According to HSE06 + spin-orbit coupling, the In$_{0.1875}$Al$_{0.375}$Ga$_{0.4375}$N/GaN heterojunction grown on GaN(10$\bar{1}$0) (remark: this method failed a lab check: barrier for holes) has a valence-band offset (In$_{0.1875}$Al$_{0.375}$Ga$_{0.4375}$N minus GaN) of -0.100 eV.

At the HSE06 + spin-orbit coupling level, the Al$_{0.9375}$Ga$_{0.0625}$P$_{0.375}$Sb$_{0.625}$/InP heterojunction grown on InP(001) shows a valence-band offset (Al$_{0.9375}$Ga$_{0.0625}$P$_{0.375}$Sb$_{0.625}$ minus InP) of 0.518 eV, a theoretical bandgap of Al$_{0.9375}$Ga$_{0.0625}$P$_{0.375}$Sb$_{0.625}$ of 1.375 eV and a theoretical bandgap of InP of 1.384 eV.

According to a dielectric-dependent hybrid + spin-orbit coupling, the CaHf$_{0.5}$Sn$_{0.5}$O$_{3}$/La$_{0.5}$Y$_{0.5}$Al$_{0.25}$Sc$_{0.75}$O$_{3}$ heterojunction grown on CaHf$_{0.5}$Sn$_{0.5}$O$_{3}$(001) has a valence-band offset (CaHf$_{0.5}$Sn$_{0.5}$O$_{3}$ minus La$_{0.5}$Y$_{0.5}$Al$_{0.25}$Sc$_{0.75}$O$_{3}$) of -0.710 eV, a theoretical bandgap of CaHf$_{0.5}$Sn$_{0.5}$O$_{3}$ of 6.857 eV and a theoretical bandgap of La$_{0.5}$Y$_{0.5}$Al$_{0.25}$Sc$_{0.75}$O$_{3}$ of 6.396 eV.

At the HSE06 + spin-orbit coupling level, Ge/ZnS0.3125Se0.6875 on Ge(110) shows a valence-band offset (Ge minus ZnS$_{0.3125}$Se$_{0.6875}$) of 1.647 eV, a theoretical bandgap of Ge of 0.716 eV and a theoretical bandgap of ZnS$_{0.3125}$Se$_{0.6875}$ of 2.382 eV.

At the HSE06 + spin-orbit coupling level, Ge/Hg0.3125Mg0.6875S on Ge(110) shows a valence-band offset (Ge minus Hg$_{0.3125}$Mg$_{0.6875}$S) of 2.105 eV, a theoretical bandgap of Ge of 0.716 eV and a theoretical bandgap of Hg$_{0.3125}$Mg$_{0.6875}$S of 2.590 eV.

According to a dielectric-dependent hybrid + spin-orbit coupling, the Sr$_{0.5}$Pb$_{0.5}$HfO$_{3}$/BaTiO$_{3}$ heterojunction grown on Sr$_{0.5}$Pb$_{0.5}$HfO$_{3}$(001) has a valence-band offset (Sr$_{0.5}$Pb$_{0.5}$HfO$_{3}$ minus BaTiO$_{3}$) of 0.297 eV, a theoretical bandgap of Sr$_{0.5}$Pb$_{0.5}$HfO$_{3}$ of 4.271 eV and a theoretical bandgap of BaTiO$_{3}$ of 3.024 eV.

At the a dielectric-dependent hybrid + spin-orbit coupling level, the Sr$_{0.5}$Ca$_{0.5}$SnO$_{3}$/YScO$_{3}$ heterojunction grown on KTaO$_{3}$(001) shows a valence-band offset (Sr$_{0.5}$Ca$_{0.5}$SnO$_{3}$ minus YScO$_{3}$) of -0.852 eV, a theoretical bandgap of Sr$_{0.5}$Ca$_{0.5}$SnO$_{3}$ of 4.670 eV and a theoretical bandgap of YScO$_{3}$ of 6.529 eV.

At the a dielectric-dependent hybrid + spin-orbit coupling level, the KNbO$_{3}$/KTa$_{0.75}$Nb$_{0.25}$O$_{3}$ heterojunction grown on La$_{0.5}$Bi$_{0.5}$Sc$_{0.75}$In$_{0.25}$O$_{3}$(001) shows a valence-band offset (KNbO$_{3}$ minus KTa$_{0.75}$Nb$_{0.25}$O$_{3}$) of 0.138 eV, a theoretical bandgap of KNbO$_{3}$ of 2.777 eV and a theoretical bandgap of KTa$_{0.75}$Nb$_{0.25}$O$_{3}$ of 3.308 eV.

According to a dielectric-dependent hybrid + spin-orbit coupling, LaScO3/La0.5Y0.5Sc0.5In0.5O3 on KTaO3(001) has a valence-band offset (LaScO$_{3}$ minus La$_{0.5}$Y$_{0.5}$Sc$_{0.5}$In$_{0.5}$O$_{3}$) of 0.008 eV, a theoretical bandgap of LaScO$_{3}$ of 6.200 eV and a theoretical bandgap of La$_{0.5}$Y$_{0.5}$Sc$_{0.5}$In$_{0.5}$O$_{3}$ of 6.422 eV.

According to a dielectric-dependent hybrid + spin-orbit coupling, the β-(Al0.625Ga0.375)2O3/β-AlGaO3 heterojunction grown on β-(Al0.625Ga0.375)2O3(010) (remark: this method failed a lab check: barrier for holes) has a valence-band offset (β-(Al0.625Ga0.375)2O3 minus β-AlGaO3) of -0.071 eV.

According to HSE06 + spin-orbit coupling, the SiGe (Ge content 50%)/SiGe (Ge content 62.5%) heterojunction grown on Si$_{0.5}$Ge$_{0.5}$(001) has a valence-band offset (Si$_{0.5}$Ge$_{0.5}$ minus Si$_{0.375}$Ge$_{0.625}$) of -0.134 eV, a theoretical bandgap of Si$_{0.5}$Ge$_{0.5}$ of 0.968 eV and a theoretical bandgap of Si$_{0.375}$Ge$_{0.625}$ of 0.936 eV.

At the HSE06 + spin-orbit coupling level, Si0.09375Ge0.90625/Hg0.3125Zn0.6875S0.6875Se0.3125 on Ge(110) shows a valence-band offset (Si$_{0.09375}$Ge$_{0.90625}$ minus Hg$_{0.3125}$Zn$_{0.6875}$S$_{0.6875}$Se$_{0.3125}$) of 1.52 eV, a theoretical bandgap of Si$_{0.09375}$Ge$_{0.90625}$ of 0.749 eV and a theoretical bandgap of Hg$_{0.3125}$Zn$_{0.6875}$S$_{0.6875}$Se$_{0.3125}$ of 1.77 eV.

According to HSE06 + spin-orbit coupling, the InAlAs (In content 25%)/AlPSb (Sb content 56.25%) heterojunction grown on In$_{0.25}$Al$_{0.75}$As(001) has a valence-band offset (In$_{0.25}$Al$_{0.75}$As minus AlP$_{0.4375}$Sb$_{0.5625}$) of -0.455 eV, a theoretical bandgap of In$_{0.25}$Al$_{0.75}$As of 1.929 eV and a theoretical bandgap of AlP$_{0.4375}$Sb$_{0.5625}$ of 1.350 eV.

According to a dielectric-dependent hybrid + spin-orbit coupling, the PbSn$_{0.25}$Ti$_{0.75}$O$_{3}$/Ba$_{0.5}$Pb$_{0.5}$TiO$_{3}$ heterojunction grown on SrTiO$_{3}$(001) has a valence-band offset (PbSn$_{0.25}$Ti$_{0.75}$O$_{3}$ minus Ba$_{0.5}$Pb$_{0.5}$TiO$_{3}$) of -0.003 eV, a theoretical bandgap of PbSn$_{0.25}$Ti$_{0.75}$O$_{3}$ of 2.545 eV and a theoretical bandgap of Ba$_{0.5}$Pb$_{0.5}$TiO$_{3}$ of 2.465 eV.

At the a dielectric-dependent hybrid + spin-orbit coupling level, Ca0.5Pb0.5TiO3/KTa0.25Sb0.75O3 on KTa0.25Sb0.75O3(001) shows a valence-band offset (Ca$_{0.5}$Pb$_{0.5}$TiO$_{3}$ minus KTa$_{0.25}$Sb$_{0.75}$O$_{3}$) of 1.787 eV, a theoretical bandgap of Ca$_{0.5}$Pb$_{0.5}$TiO$_{3}$ of 2.334 eV and a theoretical bandgap of KTa$_{0.25}$Sb$_{0.75}$O$_{3}$ of 3.131 eV.

At the HSE06 + spin-orbit coupling level, Zn0.6875Mg0.3125S0.125Te0.875/In0.125Al0.5Ga0.375Sb on GaSb(110) shows a valence-band offset (Zn$_{0.6875}$Mg$_{0.3125}$S$_{0.125}$Te$_{0.875}$ minus In$_{0.125}$Al$_{0.5}$Ga$_{0.375}$Sb) of -0.953 eV, a theoretical bandgap of Zn$_{0.6875}$Mg$_{0.3125}$S$_{0.125}$Te$_{0.875}$ of 2.096 eV and a theoretical bandgap of In$_{0.125}$Al$_{0.5}$Ga$_{0.375}$Sb of 1.055 eV.

According to HSE06 + spin-orbit coupling, the AlN/AlGaN (Al content 25%) heterojunction grown on AlN(0001) (remark: this method failed a lab check: barrier for holes) has a valence-band offset (AlN minus Al$_{0.25}$Ga$_{0.75}$N) of -0.637 eV.

According to a dielectric-dependent hybrid + spin-orbit coupling, the SrTiO$_{3}$/LaGaO$_{3}$ heterojunction grown on LaGaO$_{3}$(001) has a valence-band offset (SrTiO$_{3}$ minus LaGaO$_{3}$) of 0.342 eV, a theoretical bandgap of SrTiO$_{3}$ of 3.459 eV and a theoretical bandgap of LaGaO$_{3}$ of 5.822 eV.

At the a dielectric-dependent hybrid + spin-orbit coupling level, KNbO3/SrZr0.25Ti0.75O3 on KNbO3(001) shows a valence-band offset (KNbO$_{3}$ minus SrZr$_{0.25}$Ti$_{0.75}$O$_{3}$) of 0.074 eV, a theoretical bandgap of KNbO$_{3}$ of 2.889 eV and a theoretical bandgap of SrZr$_{0.25}$Ti$_{0.75}$O$_{3}$ of 3.669 eV.

At the a dielectric-dependent hybrid + spin-orbit coupling level, the AgTaO$_{3}$/K$_{0.5}$Na$_{0.5}$NbO$_{3}$ heterojunction grown on SrTiO$_{3}$(001) shows a valence-band offset (AgTaO$_{3}$ minus K$_{0.5}$Na$_{0.5}$NbO$_{3}$) of 0.564 eV, a theoretical bandgap of AgTaO$_{3}$ of 3.285 eV and a theoretical bandgap of K$_{0.5}$Na$_{0.5}$NbO$_{3}$ of 3.110 eV.

At the a dielectric-dependent hybrid + spin-orbit coupling level, the β-Ga$_{2}$O$_{3}$/β-Al$_{0.75}$In$_{0.5}$Ga$_{0.75}$O$_{3}$ heterojunction grown on β-Ga$_{2}$O$_{3}$($\bar{2}$01) (remark: this method failed a lab check: barrier for holes) shows a valence-band offset (β-Ga$_{2}$O$_{3}$ minus β-Al$_{0.75}$In$_{0.5}$Ga$_{0.75}$O$_{3}$) of -0.261 eV.

At the HSE06 + spin-orbit coupling level, GaAs0.875Sb0.125/Ge on GaAs(110) shows a valence-band offset (GaAs$_{0.875}$Sb$_{0.125}$ minus Ge) of -0.366 eV, a theoretical bandgap of GaAs$_{0.875}$Sb$_{0.125}$ of 1.073 eV and a theoretical bandgap of Ge of 0.711 eV.

According to a dielectric-dependent hybrid + spin-orbit coupling, the β-AlIn$_{0.25}$Ga$_{0.75}$O$_{3}$/β-(Al$_{0.25}$Ga$_{0.75}$)$_{2}$O$_{3}$ heterojunction grown on β-Ga$_{2}$O$_{3}$(010) (remark: this method failed a lab check: barrier for holes) has a valence-band offset (β-AlIn0.25Ga0.75O3 minus β-(Al0.25Ga0.75)2O3) of -0.142 eV.

According to HSE06 + spin-orbit coupling, Si0.03125Ge0.96875/AlAs0.5625P0.4375 on GaAs(110) has a valence-band offset (Si$_{0.03125}$Ge$_{0.96875}$ minus AlAs$_{0.5625}$P$_{0.4375}$) of 1.388 eV, a theoretical bandgap of Si$_{0.03125}$Ge$_{0.96875}$ of 0.720 eV and a theoretical bandgap of AlAs$_{0.5625}$P$_{0.4375}$ of 1.989 eV.

At the a dielectric-dependent hybrid + spin-orbit coupling level, the β-Al$_{0.5}$In$_{0.25}$Ga$_{1.25}$O$_{3}$/β-Al$_{0.5}$In$_{0.5}$GaO$_{3}$ heterojunction grown on β-Ga$_{2}$O$_{3}$(001) (remark: this method failed a lab check: barrier for holes) shows a valence-band offset (β-Al$_{0.5}$In$_{0.25}$Ga$_{1.25}$O$_{3}$ minus β-Al$_{0.5}$In$_{0.5}$GaO$_{3}$) of -0.138 eV.

According to a dielectric-dependent hybrid + spin-orbit coupling, the BiSc$_{0.75}$In$_{0.25}$O$_{3}$/Sr$_{0.5}$Pb$_{0.5}$SnO$_{3}$ heterojunction grown on BiSc$_{0.75}$In$_{0.25}$O$_{3}$(001) has a valence-band offset (BiSc$_{0.75}$In$_{0.25}$O$_{3}$ minus Sr$_{0.5}$Pb$_{0.5}$SnO$_{3}$) of 0.316 eV, a theoretical bandgap of BiSc$_{0.75}$In$_{0.25}$O$_{3}$ of 3.490 eV and a theoretical bandgap of Sr$_{0.5}$Pb$_{0.5}$SnO$_{3}$ of 3.318 eV.

At the a dielectric-dependent hybrid + spin-orbit coupling level, the β-(In0.125Ga0.875)2O3/β-Al0.25In0.25Ga1.5O3 heterojunction grown on β-(In0.125Ga0.875)2O3(010) (remark: this method failed a lab check: barrier for holes) shows a valence-band offset (β-(In0.125Ga0.875)2O3 minus β-Al0.25In0.25Ga1.5O3) of -0.0416 eV.

At the HSE06 + spin-orbit coupling level, the HgZnSe (Hg content 18.75%)/GaAsP (P content 37.5%) heterojunction grown on GaAs(110) shows a valence-band offset (Hg$_{0.1875}$Zn$_{0.8125}$Se minus GaAs$_{0.625}$P$_{0.375}$) of -0.491 eV, a theoretical bandgap of Hg$_{0.1875}$Zn$_{0.8125}$Se of 1.664 eV and a theoretical bandgap of GaAs$_{0.625}$P$_{0.375}$ of 1.548 eV.

According to a dielectric-dependent hybrid + spin-orbit coupling, the KNbO$_{3}$/SrHf$_{0.25}$Sn$_{0.75}$O$_{3}$ heterojunction grown on KNbO$_{3}$(001) has a valence-band offset (KNbO$_{3}$ minus SrHf$_{0.25}$Sn$_{0.75}$O$_{3}$) of 0.681 eV, a theoretical bandgap of KNbO$_{3}$ of 2.889 eV and a theoretical bandgap of SrHf$_{0.25}$Sn$_{0.75}$O$_{3}$ of 5.510 eV.

At the HSE06 + spin-orbit coupling level, GaAs/MgS on GaAs(110) shows a valence-band offset (GaAs minus MgS) of 2.693 eV, a theoretical bandgap of GaAs of 1.304 eV and a theoretical bandgap of MgS of 4.532 eV.

According to a dielectric-dependent hybrid + spin-orbit coupling, the PbSn$_{0.75}$Ti$_{0.25}$O$_{3}$/Ba$_{0.5}$Pb$_{0.5}$HfO$_{3}$ heterojunction grown on PbSn$_{0.75}$Ti$_{0.25}$O$_{3}$(001) has a valence-band offset (PbSn$_{0.75}$Ti$_{0.25}$O$_{3}$ minus Ba$_{0.5}$Pb$_{0.5}$HfO$_{3}$) of 0.089 eV, a theoretical bandgap of PbSn$_{0.75}$Ti$_{0.25}$O$_{3}$ of 3.455 eV and a theoretical bandgap of Ba$_{0.5}$Pb$_{0.5}$HfO$_{3}$ of 3.964 eV.

At the a dielectric-dependent hybrid + spin-orbit coupling level, the β-Al$_{0.5}$In$_{0.25}$Ga$_{1.25}$O$_{3}$/β-(Al$_{0.25}$Ga$_{0.75}$)$_{2}$O$_{3}$ heterojunction grown on β-Al$_{0.5}$In$_{0.25}$Ga$_{1.25}$O$_{3}$(001) (remark: this method failed a lab check: barrier for holes) shows a valence-band offset (β-Al0.5In0.25Ga1.25O3 minus β-(Al0.25Ga0.75)2O3) of 0.011 eV.